Simulation summary

Cd2SnSe2S2 (space group Fmm2) was studied in PET-OMat-S (machine-learned potential), where its cell volume (28 atoms) equals 823.7 Å³.
RhAl2Cu2 (space group P4/m) was studied in mBEEF (remark: doubtful: it relaxed to a cell whose proportions differ from the given one's by over 8%), where its volume of the conventional unit cell equals 126.0 Å³, its number of atoms in the cell equals 10 and its volume per atom equals 12.60 Å³.
Within PBEsol0+SOC, ordered CdS0.4Se0.6 (space group R3m) is found to have a unit cell volume (hexagonal axes) of 794.1 Å³, a number of atoms in the cell of 30 and a volume per atom of 26.47 Å³.
Within r2SCAN, TaFeIrZn (space group F-43m) is found to have a volume of the unit cell of 228.0 Å³ and a number of formula units Z of 4.
Within PET-OMAD-S (machine-learned potential), Cu2HgGeSeS2Te (space group Cm) is found to have a cell volume (Z = 2) of 355.7 Å³.
Within PBEsol, Mg6ZrTe8 (space group Fm-3m) is found to have a unit cell volume (60 atoms) of 1632 Å³.
Within LDA, CH4 (space group I-43m) (remark: doubtful: the pseudopotential, basis or grid may have caused an error) is found to have a unit cell volume (Z = 2) of 74.84 Å³.
barium orthogermanate (space group I4/mmm) was studied in PET-MAD-S 1.6 (machine-learned potential), where its volume of the unit cell equals 208.2 Å³ and its number of formula units Z equals 2.
Within PBE, AgCuSn2 (space group Pmma) is found to have a cell volume V of 176.8 Å³ and a number of formula units Z of 2.
Ge3Sc2Se2Te4 (space group R3m) was studied in r2SCAN+rVV10, where its volume of the unit cell (hexagonal axes) equals 884.6 Å³, its number of formula units Z equals 3 and its volume per atom equals 26.81 Å³.
BaSrCuO3 (space group Imm2) was studied in r2SCAN, where its cell volume equals 189.8 Å³ and its number of atoms in the cell equals 12.
CsBr3 (space group R-3m) was studied in r2SCAN, where its conventional cell volume (hexagonal axes, Z = 3) equals 458.3 Å³ and its volume per atom equals 38.19 Å³.
Within PBEsol, CuPt-ordered Ga0.5Al0.5As is found to have a unit cell volume (hexagonal axes, 12 atoms) of 273.1 Å³ and a volume per atom of 22.76 Å³.
Within HSE06, Sc5Co4Ni (space group P4/mmm) is found to have a cell volume of 164.3 Å³ and a number of formula units Z of 1.
MgZn2P2 (space group P-3m1) was studied in r2SCAN+rVV10, where its unit cell volume (Z = 1) equals 85.50 Å³ and its volume per atom equals 17.10 Å³.
Within BLYP, EuIn2As2 (space group P63/mmc) is found to have a cell volume V of 306.4 Å³, a number of atoms in the cell of 10 and a volume per atom of 30.64 Å³.